compound, symmetry, functional, result
Ta3Te4Se2, C2/m, r2SCAN+rVV10, unit cell volume 456.7 Å³; number of formula units Z 2; volume per atom 25.37 Å³
tetragonal Ti₅CN₄, I4/m, r2SCAN meta-GGA, unit cell volume (Z = 2) 192.0 Å³; volume per atom 9.600 Å³
hexagonal CoFeF₆, P6/m, r2SCAN+U, unit cell volume 366.5 Å³; number of atoms in the cell 24; volume per atom 15.27 Å³
α-rubidium azide, I4/mcm, vdW-DF-cx, unit cell volume (16 atoms) 297.4 Å³